Computed values

r2SCAN+U+rVV10 gives manganese hexafluorozirconate (MnZrF₆) [C2/m, monoclinic] an in-plane hole effective mass m*h,∥ of 1.5 m_e, a DOS effective mass m*_DOS (holes) of 5.2 m_e, a hole effective density of states (Nv) at 300 K of 3e+20 cm⁻³, a VB1–VB2 splitting in the spin channel of the VBM of 0.30 eV and an energy separation between the spin-up and spin-down valence-band maxima of 2.85 eV.